{"formula": "Ta₃Ni", "sg": "No. 221", "case": "cell parameters taken from Mo₃Ni", "xc": "SCAN", "net magnetic moment μ [μB/atom]": 0.00}
{"formula": "uranyl metaborate", "sg": "No. 42", "xc": "r²SCAN+rVV10", "net magnetic moment μ [μB/atom]": 0.00}